DFT results

Q: What does PBEsol give for InS in Pm-3m?
A: The cell volume V (Z = 1) is 39.66 Å³.

Task: estimate the MACE-MPA-0 (machine-learned potential) result for RuCo$_{2}$Ni$_{2}$RhAl$_{6}$ in Pmm2, #25.
Answer: cell volume V (Z = 1) 149.2 Å³

Task: estimate the SevenNet-l3i5 (machine-learned potential) result for Pd$_{2}$CuAl in P4/mmm, #123.
Answer: cell volume V (4 atoms) 56.15 Å³

Task: estimate the r2SCAN+rVV10 result for Mg$_{8}$Hg$_{7}$RhSe$_{8}$S$_{8}$ in R3m, #160.
Answer: cell volume V (hexagonal axes) 2430 Å³ and number of formula units Z 3

Task: estimate the rVV10 result for GeBi$_{2}$Ga$_{2}$S$_{7}$ in P-3m1, #164.
Answer: cell volume V (Z = 1) 272.9 Å³

Task: estimate the r²SCAN result for YNi$_{4}$Cu in P6$_{3}$/mmc, #194.
Answer: cell volume V 161.2 Å³ and number of atoms in the cell 12

Task: estimate the MACE-MPA-0 (machine-learned potential) result for Y2SiWO8 in I-4.
Answer: cell volume V (Z = 2) 290.2 Å³ and volume per atom 12.09 Å³

Task: estimate the r²SCAN result for NbCrC in P4/nmm, #129.
Answer: cell volume V 72.48 Å³, number of atoms in the cell 6 and volume per atom 12.08 Å³